crystal	symmetry	system	functional	remark	result
molybdenum pentoxide (Mo$_{2}$O$_{5}$)	No. 59	-	HSE06	-	HSE06 mean altermagnetic band splitting 0.003 eV
Cu$_{2}$HgPbSe$_{2}$Te$_{2}$	No. 5	using the Cu$_{2}$HgGeSe$_{2}$Te$_{2}$ cell parameters	PBEsol	-	density of electronic states g(E) within roughly 0.2 eV on either side of the Fermi level 0.182 states/eV per atom
CrMn2Ru	Fm-3m	-	r²SCAN	-	reflectance trough wavelength 570 nm; R$_{min}$ at the reflectivity dip 44 %
BaMgAsF	No. 129	antisite fluorine on the arsenic sublattice (F$_{\mathrm{As}}$), at the allowed chemical potentials that minimize its formation energy	r²SCAN with HSE06 band edges	further charges may be stable	defect formation energy with E$_{F}$ halfway between the VBM and CBM 1.33 eV